Computed values

* intermetallic Sc4PtGa12 [Im-3m]: r2SCAN real part of the relative permittivity at 633 nm -4.0, dielectric loss factor ε″ at 633 nm wavelength 24
* Mo5Ge3C [P63/mcm]: r2SCAN dielectric loss factor ε″ at 633 nm wavelength 21
* calcium palladium gold phosphide (Ca2PdAuP2) [P-6m2]: r2SCAN real part of the relative permittivity at 633 nm 5.0, dielectric loss factor ε″ at 633 nm wavelength 9.4
* neodymium palladium germanide (NdPd2Ge) [Pnma]: r2SCAN real part of the relative permittivity at 633 nm -0.19, dielectric loss factor ε″ at 633 nm wavelength 23
* Zr8In2C3N3 [P-3m1]: r2SCAN real part of the relative permittivity at 633 nm 0.43, dielectric loss factor ε″ at 633 nm wavelength 21
* lanthanum yttrium carbide (LaYC) [Pmmn]: r2SCAN+rVV10 real part of the relative permittivity at 633 nm 6.5, dielectric loss factor ε″ at 633 nm wavelength 12
* intermetallic YbCuBi [P63mc]: r2SCAN real part of the relative permittivity at 633 nm 15, dielectric loss factor ε″ at 633 nm wavelength 12
* Mn2Fe4Al2C [P4/mmm]: r2SCAN real part of the relative permittivity at 633 nm -1.9, dielectric loss factor ε″ at 633 nm wavelength 21
* intermetallic HfTi4Cu [P4/mmm]: r2SCAN real part of the relative permittivity at 633 nm -6.2, dielectric loss factor ε″ at 633 nm wavelength 21
* intermetallic MgZn2Al3 [Immm]: r2SCAN real part of the relative permittivity at 633 nm -17, dielectric loss factor ε″ at 633 nm wavelength 48
* intermetallic HfZrZn6 [P-6m2]: r2SCAN real part of the relative permittivity at 633 nm -0.70, dielectric loss factor ε″ at 633 nm wavelength 18
* Mg8Ir2Sn [Immm]: r2SCAN real part of the relative permittivity at 633 nm -3.3, dielectric loss factor ε″ at 633 nm wavelength 17
* Hf2ZrNi4Ge4 [Immm]: r2SCAN real part of the relative permittivity at 633 nm 7.2, dielectric loss factor ε″ at 633 nm wavelength 20
* lanthanum magnesium palladium antimonide (La2MgPd4Sb3) [P-4m2]: r2SCAN real part of the relative permittivity at 633 nm 3.5, dielectric loss factor ε″ at 633 nm wavelength 13
* vanadium indium antimonide (V6InSb) [Pm-3]: r2SCAN real part of the relative permittivity at 633 nm 8.4, dielectric loss factor ε″ at 633 nm wavelength 26
* La4AsS3 [Pm-3m]: r2SCAN+rVV10 real part of the relative permittivity at 633 nm 0.81, dielectric loss factor ε″ at 633 nm wavelength 1.9
* palladium zinc antimonide (Pd8ZnSb2) [C2/m]: r2SCAN real part of the relative permittivity at 633 nm -4.7, dielectric loss factor ε″ at 633 nm wavelength 19
* Ba3Cu4Ga2 [C2/m]: r2SCAN real part of the relative permittivity at 633 nm -4.8, dielectric loss factor ε″ at 633 nm wavelength 13
* V2CoRh [P4/mmm]: r2SCAN real part of the relative permittivity at 633 nm 0.88, dielectric loss factor ε″ at 633 nm wavelength 34
* La5GeSe4 [I4/m]: r2SCAN+rVV10 real part of the relative permittivity at 633 nm 2.5, dielectric loss factor ε″ at 633 nm wavelength 5.8
* Cs3Tl2Br5Cl2 [I4/mmm]: r2SCAN+rVV10 real part of the relative permittivity at 633 nm 3.1, dielectric loss factor ε″ at 633 nm wavelength 0.36
* La3P2Te [P-3m1]: r2SCAN+rVV10 real part of the relative permittivity at 633 nm 9.3, dielectric loss factor ε″ at 633 nm wavelength 2.5
* intermetallic SrNiCuIn [R3m]: r2SCAN real part of the relative permittivity at 633 nm -4.4, dielectric loss factor ε″ at 633 nm wavelength 9.3
* intermetallic CaY3Pt4 [Pm]: r2SCAN real part of the relative permittivity at 633 nm 1.5, dielectric loss factor ε″ at 633 nm wavelength 16